{"formula": "Co1 Cr1 O6 Sb1", "sg": "P4₂nm, #102", "case": "absolute temperature 600 K", "xc": "r2SCAN+U", "third-order anharmonic force in classically sampled thermal configurations as a percent of the harmonic force": 18, "percentage contribution of four-phonon processes to the scattering of heat-carrying phonons": 4, "percentage of lattice thermal conductivity from wave-like tunnelling": 7}
{"formula": "Cs2 O6 Pu1 Y1", "sg": "Fm3̄m, #225", "xc": "DFT-r2SCAN", "abs(m_spin) on Pu (SOC) [μ_B]": 1.11}
{"formula": "B2 Co1 Fe1 Sc1", "sg": "I4̄m2, #119", "xc": "DFT-r2SCAN", "μ0M [T]": 0.60, "P(EF) [%]": 13}
{"formula": "Ga2 Ti1", "sg": "I4₁/amd, #141", "xc": "DFT-r2SCAN", "optical dielectric constant (real part, 633 nm)": 4.5, "dielectric loss factor ε″ at 633 nm wavelength": 23}
{"formula": "LiCdInCl6", "sg": "P-31c", "xc": "DFT-r2SCAN", "principal component of the electric field gradient at the lithium site [×10²¹ V/m²]": -0.012, "electric field gradient asymmetry η at the lithium nucleus": 0.00, "modulus of the lithium nuclear quadrupole coupling e²Qq/h [MHz]": 0.011, "highest ν_NQR(Li) [MHz]": 0.006, "principal component of the electric field gradient at the cadmium site [×10²¹ V/m²]": -0.24, "electric field gradient asymmetry η at the cadmium nucleus": 0.00}
{"formula": "Au1 Ni1", "sg": "Pm3̄m, #221", "xc": "OFR2", "V/N [A^3/atom]": 14}
{"formula": "FrCeSe2", "sg": "R-3m", "xc": "r2SCAN+rVV10 shifted to the HSE06 gap", "energy at which direct absorption first reaches 1 per micrometre [eV]": 3.06, "calculated offset of the absorption onset above the band gap [eV]": 0.16, "energy at which direct absorption first reaches 10 per micrometre [eV]": 4.85, "direct contribution to the absorption coefficient at 589 nm [per μm]": 0.00, "ideal solar conversion efficiency of a 0.5 micron thick PV cell without phonon-assisted absorption [%]": 2.9}
{"formula": "Cu1 F1 Mn1 O3", "sg": "C2/m, #12", "xc": "r2SCAN+U", "mean net atomic charge of Cu from Bader analysis [e]": 1.42, "mean net atomic charge of Mn from Bader analysis [e]": 2.08, "mean net atomic charge of O from Bader analysis [e]": -0.94, "mean net atomic charge of F from Bader analysis [e]": -0.68}
{"formula": "Cl4 I1 Tl1", "sg": "Fddd, #70", "xc": "r2SCAN+rVV10", "energy above the ground-state hull [meV/atom]": 60, "cohesive energy of the solid [eV/atom]": 2.16, "calculated density [g/cm³]": 4.15, "heat of formation with spin-orbit effects included [eV/atom]": -0.621}
{"formula": "Ba1 O4 Sn3", "sg": "P6̄2c, #190", "xc": "DFT-r2SCAN", "bandgap pressure coefficient αP [meV/GPa]": -34.3, "calculated volume deformation potential of the band gap aV [eV]": 1.30, "calculated rate of change of the minimum vertical gap with the natural logarithm of volume [eV]": 1.30, "K [GPa]": 38.0}
{"formula": "Cd1 In2 Se4", "sg": "I4̄2m, #121", "xc": "GW (G0W0 from r2SCAN)", "calculated E_gap [eV]": 1.9, "measured": "Cd1 In2 Se4 (α, P-42m): band gap 1.55 eV (indirect, photoconductivity)"}
{"formula": "F1 Na3 Te1", "sg": "Pm3̄m, #221", "xc": "perturbation theory (r2SCAN)", "high-frequency dielectric constant used as input to AMSET": 3.7}
{"formula": "Cu2 Si1 Te4 Zn1(110)", "sg": "Pc, #7", "xc": "DFT-r2SCAN", "surface energy γ [J/m2]": 0.3}
{"formula": "Ag1 Ga1 S3 Zn1", "sg": "Cm, #8", "case": "(001) plane strained biaxially by +2%, remaining dimensions unchanged", "xc": "HLE17", "remark": "doubtful", "directional harmonic mean hole mass ⟨1/mh*⟩⁻¹ [m_e]": 1.422}
{"formula": "Cu1 O1 Se1 Y1", "sg": "P4/nmm, #129", "case": "pressure: 7.5 GPa", "xc": "DFT-r2SCAN", "lowest optical-branch frequency at the BZ center (negative for an imaginary mode) [cm⁻¹]": 78.78, "one-third of the trace of the high-frequency dielectric tensor": 7.099, "polarization-averaged long-wavelength refractive index": 2.664, "birefringence Δn (ne − no)": -0.188}
{"formula": "HfZr3O8", "sg": "P1", "xc": "DFT-r2SCAN", "root-mean-square displacement of Hf along one axis at 0 K [Å]": 0.027, "root-mean-square displacement of Zr along one axis at 0 K [Å]": 0.031, "root-mean-square displacement of O along one axis at 0 K [Å]": 0.053}
{"formula": "V4W3Fe", "sg": "P4/mmm", "xc": "r2SCAN + SOC", "magnetocrystalline anisotropy constant [MJ/m³]": -1.79, "magnetic anisotropy energy (MAE) [meV per magnetic atom]": -0.42}
{"formula": "Ni1 Si1", "sg": "C2/m, #12", "xc": "DFT-r2SCAN", "cell parameter a [Å]": 11.11, "b-axis lattice constant [Å]": 3.691, "c lattice constant [Å]": 4.744, "calculated density [g/cm³]": 6.079, "average nearest-neighbor distance ⟨dNN⟩ [Å]": 2.315, "∠(a, c) of the conventional cell [deg]": 102.9, "measured": "Ni1 Si1 (B31 (MnP type), Pnma): density 5.86 g/cm³"}
{"formula": "Bi1 Ca1 La1 O6 Sr1(010)", "sg": "Pc, #7", "case": "terminated by O over O and SrO", "xc": "DFT-r2SCAN", "shift of the outer O atoms toward the vacuum, relative to the slab midplane [Å]": -0.41}
{"formula": "Au1 Ca1 Mn1 Si2", "sg": "I4̄m2, #119", "xc": "DFT-PBEsol", "K0 [GPa]": 95}
{"formula": "Zn2P2S7", "sg": "C2", "xc": "DFT-r2SCAN", "elastic constant C46 [GPa]": 2.8}
{"formula": "Ba6 Cl1 F2 N3", "sg": "P3̄m1, #164", "xc": "r2SCAN+rVV10", "me* (DOS) [m_e]": 1.4, "effective density of states for electrons at T = 300 K [cm⁻³]": 4.1e+19, "spacing of the two lowest CBs [eV]": 0.16, "hole eff. mass [m_e]": 4.6, "hole density-of-states effective mass [m_e]": 7.9, "Nv at 300 K [cm⁻³]": 5.6e+20}
{"formula": "La1 Sb1 Sr1 Te1", "sg": "R3m, #160", "case": "oxygen atom occupying an antimony lattice site", "xc": "DFT-HSE06", "(0/+) CTL above the VBM [eV]": 0.90, "(0/+) CTL below the CBM [eV]": 0.01}
{"formula": "Pt2Ni2Ge3Si", "sg": "Pm", "xc": "PET-OMat-S (machine-learned potential)", "remark": "without LO-TO splitting", "top zone-centre optical mode [cm⁻¹]": 330}